- NdFeO3 [Pnma]: BEEF-vdW volume of the unit cell 245.8 Å³, number of atoms in the cell 20
- ThPoS [No. 62]: r2SCAN+rVV10 volume of the unit cell (12 atoms) 329.4 Å³
- PuCl₄F [No. 87]: r2SCAN+rVV10 volume of the unit cell (12 atoms) 320.4 Å³, volume per atom 26.70 Å³
- Sn4GeC3 [P-43m]: PBE volume of the unit cell (Z = 1) 154.6 Å³, volume per atom 19.32 Å³
- Li₂ZnSi [No. 216]: r2SCAN volume of the unit cell 216.6 Å³, number of atoms in the cell 16
- hexagonal MoP: PBEsol volume of the unit cell (Z = 1) 28.29 Å³
- MgCoNi [No. 38]: PBE volume of the unit cell 315.8 Å³, number of formula units Z 8
- InAsO₃ [No. 148]: r2SCAN+rVV10 volume of the unit cell (hexagonal axes, Z = 6) 447.3 Å³
- CuInGe [No. 216]: LDA volume of the unit cell 225.5 Å³, number of formula units Z 4, volume per atom 18.79 Å³
- CuPd₅Se₈ [No. 216]: r2SCAN volume of the unit cell 1159 Å³, number of atoms in the cell 56, volume per atom 20.70 Å³
- InGaAl2P4 [P-4m2]: SCAN volume of the unit cell (8 atoms) 172.5 Å³, volume per atom 21.56 Å³
- white tin (Sn): revTPSS volume of the unit cell 107.0 Å³, number of atoms in the cell 4, volume per atom 26.75 Å³
- Ba₂PdSn [No. 160]: r2SCAN+rVV10 volume of the unit cell (hexagonal axes, 12 atoms) 508.8 Å³, volume per atom 42.40 Å³
- YCuZnAl [R3m]: MS2 volume of the unit cell (hexagonal axes) 220.4 Å³, number of formula units Z 3
- SnSi2 [P3m1]: GFN1-xTB (tight binding) volume of the unit cell 151.2 Å³, number of formula units Z 2
- BiCuSeO [P4/nmm]: r2SCAN volume of the unit cell 138.3 Å³, number of atoms in the cell 8
- CsGa27Ge25Te26 [P3]: r2SCAN+rVV10 volume of the unit cell 2491 Å³, number of formula units Z 1
- Sc₂ZrC₂ [No. 166]: r2SCAN volume of the unit cell (hexagonal axes, Z = 3) 244.0 Å³
- Cu₂NiCo [No. 123]: HSE06 volume of the unit cell (4 atoms) 48.21 Å³
- Ta₂W₃ [No. 166]: PBEsol volume of the unit cell (hexagonal axes, Z = 3) 244.5 Å³
- HgSb [Pbca]: r2SCAN+rVV10 volume of the unit cell (Z = 8) 468.6 Å³
- LuSe [F-43m]: LDA volume of the unit cell 227.5 Å³, number of atoms in the cell 8
- Hg3Ag [Cmmm]: PET-OMat-S (machine-learned potential) volume of the unit cell 192.4 Å³, number of atoms in the cell 8
- NaF₂H [No. 194]: PBEsol volume of the unit cell 95.24 Å³, number of formula units Z 2